* AgBi4Te2 [#164]: r2SCAN+rVV10 volume of the conventional unit cell 458.2 Å³, number of formula units Z 2